Computed values

Ru3Nb (#139) was studied in r²SCAN, where its Nb 4d orbital occupancy per atom equals 4.1, its occupied Nb 4d band centre relative to EF equals -2.76 eV, its Ru 4d orbital occupancy per atom equals 7.2 and its occupied Ru 4d band centre relative to EF equals -2.67 eV.
InMg2Sr8 (#44) was studied in r²SCAN, where its In 5s orbital occupancy per atom equals 1.7, its occupied In 5s band centre relative to EF equals -4.98 eV, its In 5p orbital occupancy per atom equals 3.9 and its occupied In 5p band centre relative to EF equals -0.88 eV.
Within r2SCAN+rVV10, C2H6Te2 (#15) is found to have a Te 5p orbital occupancy per atom of 4.0 and a centroid of the occupied Te 5p PDOS (E_VBM = 0) of -2.10 eV.
AlRuCoSi (#47) was studied in r²SCAN, where its Si 3p orbital occupancy per atom equals 2.7 and its occupied Si 3p band centre relative to EF equals -5.43 eV.